Simulation summary

Q: What does r²SCAN+rVV10 give for La2MgGaSe5 in Cmc21?
A: The field gradient Vzz (Mg) is -0.44 ×10²¹ V/m², the field gradient's asymmetry (Mg) is 0.97, the quadrupole coupling size (Mg) is 2.14 MHz, the highest NQR line (Mg) is 0.569 MHz, the field gradient Vzz (Ga) is 5.28 ×10²¹ V/m² and the field gradient's asymmetry (Ga) is 0.38.

Task: estimate the r²SCAN result for the Y-Ag-In compound YAgIn3 in I4mm.
Answer: field gradient Vzz (Y) 4.75 ×10²¹ V/m², field gradient's asymmetry (Y) 0.00, field gradient Vzz (Ag) -2.42 ×10²¹ V/m² and field gradient's asymmetry (Ag) 0.00

Q: What does r²SCAN+U give for FeAu2ScO6 in C2/c?
A: The field gradient Vzz (Fe) is -12.0 ×10²¹ V/m², the field gradient's asymmetry (Fe) is 0.68, the field gradient Vzz (Sc) is 8.96 ×10²¹ V/m², the field gradient's asymmetry (Sc) is 0.15, the quadrupole coupling size (Sc) is 47.7 MHz and the highest NQR line (Sc) is 10.2 MHz.

Task: estimate the r²SCAN result for CaZn in Pnma.
Answer: field gradient Vzz (Ca) 1.68 ×10²¹ V/m², field gradient's asymmetry (Ca) 0.86, quadrupole coupling size (Ca) 1.65 MHz, highest NQR line (Ca) 0.327 MHz, field gradient Vzz (Zn) -3.76 ×10²¹ V/m² and field gradient's asymmetry (Zn) 0.53